At the r2SCAN meta-GGA level, GaAl4N5 (space group P3m1) shows a cell volume V of 848.0 Å³ and a number of formula units Z of 8.